DFT results

orthorhombic CuKSTe2Zr (Cmcm) / r²SCAN+rVV10 / electronic density of states N(EF) with SO coupling 0.03 per eV per atom